Simulation summary

r2SCAN predicts that Ca3CuOsO6 (R-3c) has an atomic volume of 12.3 Å³/atom.
r2SCAN gives the Sr-Zn compound Sr$_4$Zn (No. 87) a formation energy from the elements of -0.06 eV/atom.
r2SCAN+rVV10 gives RhGeTe$_3$ (No. 148) (remark: without LO-TO splitting) an ω$_{max}$(Γ) of 286 cm^-1.
r2SCAN gives the Ti-Pd-Pt-Al compound Ti$_2$PdPtAl$_2$ (No. 187) an avg. Bader charge (Ti) of 1.27 e, an avg. Bader charge (Pd) of -2.37 e, an avg. Bader charge (Pt) of -3.17 e and an avg. Bader charge (Al) of 1.50 e.
PBEsol gives silver gold iodide (AgAuI$_2$) (No. 194) a calculated smallest direct gap of 0.953 eV.
rVV10 predicts that a 2D slab of Zr$_3$Hf$_2$Se$_4$Te$_6$ (No. 8) (2 layers) has a cleaving energy of 0.41 J/m2.
HSE06 predicts that the Ti-Co compound Ti$_2$Co (No. 139) has an average DOS within approximately ±0.2 eV of the Fermi level of 0.550 states/eV per atom, a DOS spin polarization near E$_F$ of 13.96 % and a max. atomic spin moment m$_s$ of 1.659 μ_B.
r2SCAN+rVV10 predicts that CaAgScTe3 (P21/m) has an electron effective mass at 5° from the a axis of 0.30 m0, an effective mass of electrons along the crystallographic b axis of 0.38 m0 and an electron effective mass in a direction tilted 5 degrees from the perpendicular to the ab plane of 2.1 m0.